| Formula | Space group | Case | Functional | Calculated E$_{g}$ [eV] | measured |
|---|---|---|---|---|---|
| Rb2CrAs2 | Ibam | - | r2SCAN+rVV10 | 0.00 | - |
| CaWO$_{4}$ | I4$_{1}$/a | - | LC-ωPBE | 11.22 | - |
| stannite Cu2ZnGeS4 | I-42m | - | hybrid DFT (HSE06) | 1.64 | band gap 2.25 eV (stannite, 300 K, direct) |
| MgSrCaFeO6 | F-43m | - | OFR2 | 0.00 | - |
| MnFe$_{14}$Al | Cmmm | - | DFT (r2SCAN) | 0.00 | - |
| In$_{5}$GaP$_{4}$Sb$_{2}$ | Pmm2 | -0.8% (010) biaxial strain | DFT (r2SCAN) | 0.20 | - |
| tetragonal WO$_{3}$ | P4/nmm | - | DFT (r2SCAN) | 0.92 | WO3 (P21/c): band gap 2.75 eV (crystalline) |
| SrAgP | P63/mmc | on the lattice of BaAgP | PBE0 | 1.01 | - |
| La$_{3}$MnGaS$_{7}$ | P6$_{3}$ | - | hybrid DFT (HSE06) | 3.04 | - |
| C$_{4}$Br$_{4}$S$_{3}$ | P-1 | - | HISS+SOC | 2.93 | - |
| Au$_{2}$AgCu$_{2}$Ga$_{2}$ | C2/m | - | hybrid DFT (HSE06) | 0.00 | - |
| Ta$_{2}$TiSi$_{2}$C$_{5}$ | P3m1 | - | r2SCAN+rVV10+SOC | 0.00 | - |